Formula  Space group  Method  Result
Cd4Se2SnTe3  R-3m, No. 166  r2SCAN  unit cell volume (hexagonal axes) 807.8 Å³; number of formula units Z 3
Ba2ZrPbO6  Fm-3m  vdW-DF-C09  unit cell volume (Z = 4) 614.0 Å³
Mg8Hg4Zn4TeS15  Cm  r2SCANh  unit cell volume 1474 Å³; number of formula units Z 2; volume per atom 23.03 Å³
alpha-PbO2-type stannic oxide  Pbcn, No. 60  MACE-MPA-0 (machine-learned potential)  unit cell volume (Z = 4) 147.4 Å³
Pb3SSeTe  C2/m, No. 12  MACE-MPA-0 (machine-learned potential)  unit cell volume (24 atoms) 743.9 Å³; volume per atom 31.00 Å³
FLi3O8Tc2  Pnma, No. 62  r2SCAN+rVV10  unit cell volume (56 atoms) 729.1 Å³; volume per atom 13.02 Å³
HNbSe6W2  Cm, No. 8  optB86b-vdW  unit cell volume 383.4 Å³; number of atoms in the cell 20
Zr4CuAu  P4/mmm  r2SCAN  unit cell volume 121.4 Å³; number of formula units Z 1
perovskite AlNTi3  -  r2SCAN-L  unit cell volume 69.58 Å³; number of formula units Z 1
CsRbCd2As2  P4mm  r2SCAN  unit cell volume 185.9 Å³; number of atoms in the cell 6; volume per atom 30.98 Å³
ZrRhAg2  I4/mmm  r2SCAN  unit cell volume 135.7 Å³; number of atoms in the cell 8
AgCl6Nb  C2, No. 5  r2SCAN+rVV10  unit cell volume 414.9 Å³; number of atoms in the cell 16